First-principles data

ZrSnS4 in Cm was studied in vdW-DF3-opt1, where its cell volume V (12 atoms) equals 271.7 Å³ and its volume per atom equals 22.64 Å³.
Within r²SCAN+D3(BJ)-ATM+SOC, Zr2W2C3 in Imm2 is found to have a conventional cell volume of 179.5 Å³ and a number of formula units Z of 2.